## FePtF6 (iron platinum fluoride) in P-1, #2
DFT (r2SCAN) results
unit cell volume (8 atoms): 102.6 Å³

## reidite (ZrSiO4)
DFT (r2SCAN) results
unit cell volume: 236.7 Å³
number of formula units Z: 4

## HgSnCl6 (mercury tin chloride) in R-3, #148
optB88-vdW results
unit cell volume (hexagonal axes): 613.7 Å³
number of atoms in the cell: 24

## ScSbTe in P4/nmm, #129
PET-OMAD-S (machine-learned potential) results
unit cell volume (6 atoms): 147.2 Å³